First-principles data

formula & space group & case & method & result \\
\hline
Ag$_{3}$AlLa$_{2}$Zn$_{4}$ & #115 & - & r2SCAN & elastic stiffness constant C$_{11}$ 100 GPa; elastic stiffness constant C$_{12}$ 55.3 GPa; elastic stiffness constant C$_{13}$ 71.7 GPa; elastic stiffness constant C$_{33}$ 92.3 GPa; elastic stiffness constant C$_{44}$ 24.7 GPa; elastic stiffness constant C$_{66}$ 6.5 GPa \\
AsGa$_{3}$S$_{3}$ & #8 & - & r2SCAN with spin–orbit coupling & intrinsic carrier conc. (T = 900 K) 3e+16 per cm³ \\
NiRuSb$_{2}$Ti$_{2}$ & #122 & - & HSE06 with spin–orbit coupling & thermopower S (undoped, a direction, 600 K) -91 μV/K; thermopower S (undoped, a direction, 900 K) -66 μV/K; S$_{c}$ (undoped, 600 K) 268 μV/K; S$_{c}$ (undoped, 900 K) 227 μV/K \\
C$_{10}$H$_{15}$NO$_{2}$S & #4 & - & r2SCAN+rVV10 & average electron effective mass 27.00 m₀ \\
PdPt$_{5}$Zr$_{2}$ & #55 & - & r2SCAN & reflectance (λ = 450 nm) 62 %; reflectance (λ = 550 nm) 58 %; reflectance (λ = 633 nm) 60 %; reflectance (λ = 650 nm) 60 % \\
Ni2ZnGa2 & P4/mbm & - & r2SCAN & width of the hyperbolic frequency range 0.00 eV; average interband contribution to Im(ε) in the 800–2500 nm range 21 \\
MnAl2Cl8 & C2/c & - & HSE06 & calculated VBM–CBM gap 5.64 eV \\
BaSrCdAs2 & Cmc21 & - & r2SCAN with spin–orbit coupling & VB split-off energy 0.23 eV; spin splitting ΔE$_{VB}$ 0.00 meV; spin-splitting parameter α of the valence band 0.15 eV Å; energy separation of the spin-split conduction bands 0.00 meV \\
Ni$_{2}$Si/Si (111) stack, with interfacial Sb & - & - & r2SCAN & γ$_{int}$ 0.82 J m⁻² \\
CrMg$_{4}$Rh$_{5}$ & #123 & - & r2SCAN & mean net atomic charge of Mg from Bader analysis 1.58 e; mean net atomic charge of Cr from Bader analysis 0.95 e; mean net atomic charge of Rh from Bader analysis -1.46 e \\
rhombohedral Lu$_{6}$O$_{12}$U & - & for T = 600 K & r2SCAN & κ$_{L}$ 2.7 W/(m K); κ$_{L}$ (isotopically pure) 2.7 W/(m K); κ$_{lat}$ (grain size 100 nm) 2.1 W/(m K); phononic thermal diffusivity 0.92 mm²/s; C$_{V}$ 2.92 MJ/(m³ K); anharmonic phonon linewidth as a percentage of phonon frequency (weighted by heat capacity) 4.7 \\
half-Heusler ZrNiGe & F-43m & holes & HSE06 with spin–orbit coupling & 600 K Seebeck coefficient when doped to 1e+18 carriers per cubic centimeter 669 μV/K; 600 K Seebeck coefficient when doped to 1e+19 carriers per cubic centimeter 482 μV/K; 600 K Seebeck coefficient when doped to 1e+20 carriers per cubic centimeter 286 μV/K; 600 K Seebeck coefficient when doped to 1e+21 carriers per cubic centimeter 110 μV/K \\
GeSiTa$_{2}$Y$_{2}$ & #99 & - & r2SCAN & saturation magnetic polarisation J$_{s}$ 0.12 T; DOS spin polarization at E$_{F}$ 26 % \\
Al$_{5}$MnZr & #123 & - & r2SCAN & bulk modulus K 100 GPa \\
Al$_{2}$As$_{6}$Ga$_{5}$InP$_{2}$ & #42 & (001)-plane biaxial strain: -4.5% & PBEsol & directionally averaged hole effective mass (harmonic mean) 0.147 m₀; elastic strain energy 35.84 meV/atom; ⟨σ$_{∥}$⟩ (tension positive) -5.861 GPa \\
MgRh$_{2}$ & #194 & - & r2SCAN & EFG tensor eigenvalue V$_{zz}$ for Mg -0.02 ×10²¹ V/m² \\